DFT results

[r2SCAN] TaGa2Ge2 (P4mm): formation energy per atom = 0.06 eV/atom
[r2SCAN] intermetallic Fe5Rh2Pd2 (No. 12): volume magnetization μ0M = 1.71 T, spin polarization at the Fermi level = -60 %
[r2SCAN] Yb4OCl6 (No. 186): CBM effective mass = 0.36 m_e
[r2SCAN+U] strontium manganese tin oxide Sr2Mn2SnO8 (No. 12): mean atomic volume = 13.4 Å³/atom
[r2SCAN] intermetallic Sr2MgAg2Zn (No. 72): formation energy per atom = -0.21 eV/atom
[r2SCAN] holmium palladium germanide Ho3Pd4Ge4 (No. 71): N(EF) = 0.57 per eV per atom
[r2SCAN+SOC] intermetallic Zr4MnFe3 (No. 123): MCA constant = 0.91 MJ/m³, magnetocrystalline energy = 0.20 meV per magnetic atom, anisotropy field = 5.2 T, magnetic hardness parameter = 2.41, theoretical maximum energy product = 39 kJ/m³, μ₀M_spin = 0.44 T
[r2SCAN] intermetallic YCo2In (No. 51): theoretical density = 7.35 g cm⁻³
[r2SCAN+rVV10] C14H20N6NiS4 (No. 2): mean Bader effective charge QB of Ni = 0.52 e, mean Bader effective charge QB of C = 0.36 e, mean Bader effective charge QB of N = -1.23 e, mean Bader effective charge QB of H = 0.12 e, mean Bader effective charge QB of S = -0.15 e
[r2SCAN+rVV10] BaCu2GeSe4 (I222): unsigned quadrupole coupling constant (QCC) of Cu = 42.5 MHz, highest zero-field quadrupole resonance frequency of the Cu nuclei = 21.3 MHz, principal EFG component Vzz at the Ge site = 0.27 ×10²¹ V/m², EFG asymmetry parameter η at the Ge site = 0.49, unsigned quadrupole coupling constant (QCC) of Ge = 1.26 MHz, highest zero-field quadrupole resonance frequency of the Ge nuclei = 0.206 MHz
[r2SCAN+rVV10] Ba2Cu2SbAs (P-6m2): (ρλ)_max (worst transport axis) = 289 ×10⁻¹⁶ Ω m²
[r2SCAN+rVV10] BiCdO2I (No. 11): principal EFG component Vzz at the Bi site = -35.8 ×10²¹ V/m², EFG asymmetry parameter η at the Bi site = 0.55, unsigned quadrupole coupling constant (QCC) of Bi = 366 MHz, highest zero-field quadrupole resonance frequency of the Bi nuclei = 59.5 MHz, principal EFG component Vzz at the Cd site = 9.77 ×10²¹ V/m², EFG asymmetry parameter η at the Cd site = 0.25
[r2SCAN] intermetallic Au2PtAl (No. 99): principal EFG component Vzz at the Al site = -0.06 ×10²¹ V/m², EFG asymmetry parameter η at the Al site = 0.00, highest zero-field quadrupole resonance frequency of the Al nuclei = 0.060 MHz
[r2SCAN] lithium cerium scandium sulfide LiCe2ScS5 (No. 36): E_hull = 51 meV atom⁻¹, cohesive energy (E_coh) = 5.34 eV/atom, theoretical density = 4.33 g cm⁻³
[r2SCAN] lead aluminum fluoride Pb3Al2F12 (No. 14): formation energy per atom = -3.20 eV/atom
[r2SCAN+U] strontium iron ruthenium oxide SrFeRuO6 (No. 149) (remark: without LO-TO splitting): highest optical phonon frequency at Γ = 676 1/cm
[LDA] intermetallic CaMg5Bi4 (No. 164) (remark: doubtful: the gap is so narrow that the bands may be crossed or inverted): theoretical VBM–CBM gap = 0.07 eV
[Stillinger-Weber (force field)] CdZn4SeTe4 (Cm): shear modulus (VRH average) = 21.87 GPa, Young's modulus (Voigt–Reuss–Hill average) = 57.75 GPa, Poisson's ratio (Hill) = 0.320, longitudinal wave velocity of the polycrystalline aggregate = 3.818 km/s, polycrystalline transverse sound velocity = 1.963 km/s, Debye temperature (elastic) = 215.1 K
[r2SCAN+rVV10 with HSE06 band edges] copper aluminum bromide CuAlBr4 (No. 112), point defect V_Cu (remark: further charges may be stable): zero-phonon line for electron capture in charge state 0 = 3.04 eV, Franck-Condon shift dFC for capture of an electron by a center of charge 0 = 0.29 eV, average vibrational quantum for electron capture by a centre of charge 0 = 38 meV, Huang–Rhys factor (lower bound) for electron capture in the 0 charge state = 7.8, classical electron capture barrier ΔEb (initial charge 0) = 6.46 eV, peak photon energy emitted if electron capture by the 0 charge state is radiative = 2.75 eV
[WC] intermetallic TiAuIn (No. 216), biaxial ε∥ = +2%, (001) plane: mean atomic volume = 20.9 Å³/atom
[r2SCAN+rVV10] rubidium lanthanum uranium selenide Rb3LaU2Se6 (No. 12): absolute local spin moment on U including SOC = 2.54 μ_B, total spin mag. moment incl. SO coupling = 5.78 μB per formula unit
[r2SCAN with HSE06 band edges] film of TiSi2 on BAs(001) (remark: this method failed a lab check: a barrier's change between two contacts on one III–V crystal; this method failed a lab check: a barrier's change between two nitrides or other such compounds on Si or Ge): Schottky barrier height for electrons = 1.27 eV, Schottky barrier height for holes = 0.49 eV
[LDA] intermetallic MgZr3 (No. 59), neutral point defect Mg_Zr (site 2 of 2), Mg-rich case, periodic cell with 32 atoms (remark: doubtful: it includes the strain energy of another functional's geometry): defect formation enthalpy ΔHf = 0.54 eV
[TASK] Mg4SSe2Te (No. 21), -0.8% strain applied along the [001] axis: theoretical minimum direct band gap = 4.374 eV
[r2SCAN] Y3CBi (No. 65): minimum yttrium–carbon bond distance d_min = 2.43 Å, minimum yttrium–bismuth bond distance d_min = 3.41 Å
[r2SCAN+U] yttrium nickel plutonium oxide YNiPuO6 (No. 163): net magnetic moment μ = 0.00 μB/atom
[r2SCAN] YPt2GeSi (No. 129): N(EF) including spin-orbit coupling = 0.49 per eV per atom
[r2SCAN+U] TlPu2O6 (P312): theoretical minimum direct band gap = 1.20 eV, theoretical SOC-corrected band gap = 0.96 eV
[r2SCAN] intermetallic Ag2Zn5Ga (No. 107): avg. Bader vol. (Ag) = 18.0 Å³, avg. Bader vol. (Zn) = 13.9 Å³, avg. Bader vol. (Ga) = 16.7 Å³
[r2SCAN+rVV10 with HSE06 band edges] tetragonal WSi2(101) deposited on monoclinic V2O5(001) (remark: this method failed a lab check: a barrier's change between two metals on one substrate): Schottky barrier height for electrons = 0.30 eV, Schottky barrier height for holes = 2.53 eV
[HSE06] NaHoS2 (R-3m), holes: thermopower at 900 K for a doping level of 1e+18 cm⁻³ = 761 uV/K, thermopower at 900 K for a doping level of 1e+19 cm⁻³ = 563 uV/K, thermopower at 900 K for a doping level of 1e+20 cm⁻³ = 366 uV/K, thermopower at 900 K for a doping level of 1e+21 cm⁻³ = 182 uV/K
[r2SCAN+rVV10] Ga2AlPSe3 (Cm), (001) surface (remark: may be polar): surface energy per unit area = 0.69 J/m2